| Formula | Space group | Case | Functional | Remark | Defect formation energy E^f for a mid-gap Fermi level [eV] |
|---|---|---|---|---|---|
| diamond cubic Si | Fd-3m | interstitial C, in the growth that favours it most | r2SCAN with HSE06 band edges | - | 4.17 |
| HfSnS3 | Pnma | vanadium dopant on a hafnium site, Δμ at the growth limit of lowest defect ΔH_f | r2SCAN+rVV10 with HSE06 band edges | - | 0.47 |
| ordered GeSe0.875S0.125 | P-1 | nitrogen dopant on a selenium site (NSe), 2i, frac. coords. 0.39 0.41 0.65, growth conditions minimizing the defect's E_form | r2SCAN+rVV10 with HSE06 band edges | further charges may be stable | 1.77 |
| BiSb3Te6 | R-3m | lead dopant on a bismuth site (PbBi), Δμ at the growth limit of lowest defect ΔH_f | r2SCAN+rVV10 with HSE06 band edges | - | -0.12 |
| TaI2Cl3 | P-1 | interstitial Cl, in equilibrium with the phases into which the crystal would decompose | r2SCAN+rVV10 with HSE06 band edges | - | 2.33 |
| lisiguangite (BiCuPtS3) | - | magnesium dopant on a copper site (MgCu), Δμ at the growth limit of lowest defect ΔH_f | r2SCAN with HSE06 band edges | further charges may be stable | 0.48 |
| Bi4Ta2O11 | P-1 | oxygen self-interstitial (O_i), Δμ at the growth limit of lowest defect ΔH_f | r2SCAN with HSE06 band edges | further charges may be stable | 0.52 |
| Al7BN8 | Cm | tin dopant on an aluminum site (SnAl), 4b lattice site, (x, y, z) = (0.34, 0.24, 0.17), growth limit where this defect forms most easily | r2SCAN with HSE06 band edges | - | 1.94 |